Simulation summary

## Hf3Si2 on Si(111), with segregated Y
r2SCAN with HSE06 band edges results
remark: this method failed its lab check
Ec − EF at the interface: 0.39 eV
EF − Ev at the interface: 0.73 eV

## KGaH2(0 0 1) surface (Cmcm), 13.5 Å thick
hybrid DFT (HSE06) results
calculated energy band gap: 0.36 eV

## Sc8Sn (I4/mmm)
DFT (r2SCAN) results
smallest scandium–scandium separation d_min: 3.15 Å
shortest Sc–Sn bond length: 3.16 Å

## cubic BAs (F-43m), carriers: holes
PBEsol, with HSE06's band energies results
hole mobility μh along the most favorable axis, calculated with full matrix elements: 2400 cm2/V·s
μ(m*_DOS/m0)^(3/2) for holes: 990 cm2/V·s
momentum relaxation time τm for holes: 470 fs
magnitude of the Seebeck coefficient at a hole concentration of 10¹⁸ cm⁻³ in that model: 360 μV K⁻¹
relative contribution of acoustic modes to the resistivity of holes, to the nearest 5%: 55 %
hole DOS effective mass from the HSE06 band structure: 0.55 m₀